At the CHGNet 0.3.0 (machine-learned potential) level, OZn shows a unit-cell volume of 49.60 Å³, a number of formula units Z of 2 and a volume per atom of 12.40 Å³. According to MACE-MPA-0 (machine-learned potential), AlGeSr in P-6m2, #187 has a unit cell volume of 76.93 Å³ and a number of atoms in the cell of 3. According to DFT-LDA, C14H24Si2 in C2/m, #12 has a volume of the conventional unit cell of 701.9 Å³, a number of atoms in the cell of 80 and a volume per atom of 8.774 Å³. According to HSEsol, In31S16SbTe32 in Cm, #8 has a unit cell volume of 5157 Å³ and a number of atoms in the cell of 160. At the DFT (PBEsol) level, Al3Cu in C2/m, #12 shows a cell volume V of 117.9 Å³ and a number of formula units Z of 2. At the PET-OMAD-S (machine-learned potential) level, HfPtPdAg in I-4m2 shows a unit cell volume of 129.5 Å³, a number of atoms in the cell of 8 and a volume per atom of 16.19 Å³. At the r2SCAN meta-GGA level, BaCaNb2O6 in Pmn2_1, #31 shows a conventional cell volume of 263.8 Å³ and a number of formula units Z of 2. At the r2SCAN+rVV10 level, GeSi2Te5 in P21/c shows a unit cell volume (32 atoms) of 1055 Å³ and a volume per atom of 32.96 Å³. According to r2SCAN meta-GGA, B2 CuSc has a unit cell volume (2 atoms) of 33.93 Å³. According to SevenNet-l3i5 (machine-learned potential), AlCu5Mn in P4/mmm, #123 (remark: not the ground state) has a conventional cell volume (Z = 1) of 93.96 Å³. At the r2SCAN meta-GGA level, 6H-Ba3O9Ru2Zn shows a unit cell volume of 410.4 Å³ and a number of formula units Z of 2. At the r2SCAN meta-GGA level, MoPt2W in Pmmm, #47 shows a unit cell volume (4 atoms) of 60.85 Å³. According to PBE+U, Gd3Ni4Si4 in Immm, #71 has a unit cell volume (22 atoms) of 361.5 Å³ and a volume per atom of 16.43 Å³. At the r2SCAN meta-GGA level, GaNaZn in Cmcm, #63 shows a unit cell volume of 446.2 Å³ and a number of formula units Z of 8. At the DFT (PBE) level, CaO4S in F-43m, #216 shows a unit cell volume of 617.4 Å³, a number of formula units Z of 4 and a volume per atom of 25.73 Å³. According to DFT (PBEsol), GeLiPt2 in Fm-3m, #225 has a volume of the unit cell of 218.6 Å³, a number of atoms in the cell of 16 and a volume per atom of 13.67 Å³. At the PET-OMAD-S+D3(BJ) (machine-learned potential) level, Al2AsP in P3m1, #156 shows a unit cell volume of 84.26 Å³, a number of formula units Z of 1 and a volume per atom of 21.06 Å³. According to HSEsol, Cu8Mg4Ge4Te15S in Cm has a unit-cell volume of 1732 Å³ and a number of formula units Z of 2. According to DFT (PBEsol), As2InP2Sb3 in Cm, #8 has a unit cell volume of 421.1 Å³ and a number of formula units Z of 2. At the r2SCAN meta-GGA level, Au2Ga3In in P-1, #2 shows a unit cell volume of 232.8 Å³, a number of formula units Z of 2 and a volume per atom of 19.40 Å³. According to HSE06 hybrid DFT, AsO4Sb in Pnma, #62 has a cell volume of 439.7 Å³ and a number of atoms in the cell of 24. At the r2SCAN meta-GGA level, Ca2CdPd2 in Immm, #71 shows a volume of the unit cell of 226.4 Å³ and a number of formula units Z of 2. At the DFT-LDA level, AlGaMgSe4 in I-4, #82 shows a cell volume of 339.8 Å³, a number of atoms in the cell of 14 and a volume per atom of 24.27 Å³. According to DFT (PBEsol), In4LuMgPd in P4/mmm, #123 has a unit-cell volume (Z = 1) of 153.4 Å³.